| formula | symmetry | method | remark | result |
|---|---|---|---|---|
| anticotunnite Rb2S | - | r2SCAN+rVV10 | - | cell volume 409.0 Å³; number of atoms in the cell 12 |
| rhombohedral TiIrO3 | R-3m | DFT (r2SCAN) | doubtful: it relaxed to a cell whose proportions differ from the given one's by over 8% | cell volume (hexagonal axes, 15 atoms) 173.9 Å³ |